DFT results

Within r2SCAN, the (213̄1) Sc₆AsO₁₂ surface (R3̄, rhombohedral) (O-terminated, with O and 2 O beneath) is found to have a half the trace of the surface stress tensor (tensile positive) of 2.1 N/m.
Within r2SCAN, Zr₃Ir₂PtAl₃ (P6̄2m, hexagonal) is found to have an Al 3p orbital occupancy per atom of 2.3 and an occupied Al 3p band center relative to the Fermi level of -3.29 eV.